Eu3H(10-11) slab (P6_3/mcm) by r2SCAN => work function 2.66 eV